Calculations on CuN4H12I4 (No. 12) with r2SCAN+rVV10 yield an average volume per atom of 15 Å^3/atom.
Calculations on FeCoAlGe (P4mm) with DFT-r2SCAN yield a net magnetization of 0.1 Bohr magnetons per atom.
With DFT-r2SCAN, we obtain for Pd3Zn5 (Fmmm) a ħω_p of 6.90 eV, a √⟨v_F²⟩ of 8.50 ×10⁵ m/s, a ρλ of 9.71 ×10⁻¹⁶ Ω m², a ħω_p,min of 5.89 eV, an ωp,max of 8.08 eV and a resistivity–mean free path product along the best axis of 7.49 ×10⁻¹⁶ Ω m².
Calculations on Ta3W2Ru(110) (No. 123) (9.0 Å film) with DFT-r2SCAN yield a surface energy σ of 3.1 J/m^2.
With HSE06 with spin–orbit coupling, we obtain for the interface of InGaAs (In fraction 0.125) with In0.375Al0.4375Ga0.1875P (substrate: GaAs(001)) a conduction band offset ΔEc (positive if lower in In0.125Ga0.875As) of 0.272 eV, a valence band offset ΔEv (positive if lower in In0.375Al0.4375Ga0.1875P) of 0.745 eV, a calculated Eg(In0.125Ga0.875As) of 1.09 eV and a calculated Eg(In0.375Al0.4375Ga0.1875P) of 2.11 eV.
Calculations on BaTi6O13 (No. 2) with DFT-HSE06 yield an electronic part of the relative permittivity (εel) of 5.09, a refractive index n of 2.26, a birefringence Δn of 0.076, a reflectance R (hν < Eg) of 0.149 and an electronic contribution to the polarizability of 31.7 Å³ per formula unit.
With DFT-r2SCAN, we obtain for Sc2ZnAl (No. 225) a 11 component of the elastic stiffness tensor in Voigt notation of 112 GPa, a 12 component of the elastic stiffness tensor in Voigt notation of 67.0 GPa and a 44 component of the elastic stiffness tensor in Voigt notation of 89.6 GPa.
Calculations on SrLaZn4 (No. 191) with DFT-r2SCAN yield a Sr-site Vzz of -4.52 ×10²¹ V/m², an asymmetry parameter of the electric field gradient at Sr of 0.00, a magnitude of CQ(Sr) of 33.3 MHz, a highest Sr NQR frequency of 5.55 MHz, a La-site Vzz of 5.32 ×10²¹ V/m² and an asymmetry parameter of the electric field gradient at La of 0.00.
Calculations on MgZn6Ga2 (Immm) with DFT-r2SCAN yield an average volume per atom of 16 Å^3/atom.
With DFT-HSE06, we obtain for FeCr2Ti3(PO4)6 (P1) a calculated smallest direct gap of 1.04 eV.
With r2SCAN+U, we obtain for Ca2YMoO6 (No. 14) a m(Mo) of 0.54 μB.
Calculations on KTl2SeF (No. 11) with r2SCAN+rVV10 shifted to the HSE06 gap yield a calculated absorption edge offset above Eg of 0.60 eV, a direct absorption edge (α = 10 μm⁻¹) of 2.32 eV, an optical absorption coefficient for vertical transitions at a wavelength of 589 nm of 0.00 per μm and a photovoltaic efficiency limit of a 0.5 μm film from direct optical transitions of 12.3 %.
With r2SCAN+U, we obtain for Li5CoF8 (No. 65) an average volume per atom of 9 Å^3/atom.
With r2SCAN with spin–orbit coupling, we obtain for NbCrP (Pnma) a magnetocrystalline anisotropy K of 0.12 MJ/m³, a magnetocrystalline anisotropy energy of 0.031 meV per magnetic atom, a magnetocrystalline anisotropy field μ₀H_A of 0.58 T, a magnetic hardness parameter κ of 0.74, an upper bound on (BH)_max of 56 kJ/m³ and a spin magnetization of 0.53 T.
Calculations on Cs2Cd2SPo2 (No. 12) with PET-MAD-S 1.6 (machine-learned potential) yield a Voigt–Reuss–Hill shear modulus of 8.20 GPa, a Young's modulus E in the Hill approximation of 21.22 GPa, a Poisson's ratio νH in the Hill approximation of 0.294, a longitudinal sound speed in the polycrystalline material of 2.223 km s⁻¹, a S-wave velocity of the polycrystalline material of 1.200 km s⁻¹ and a Debye temperature from elastic constants of 117.4 K.
Calculations on Ba2LaGaSe5 (No. 2) with r2SCAN+rVV10 yield a magnitude of CQ(Ga) of 16.9 MHz and a highest Ga NQR frequency of 9.56 MHz.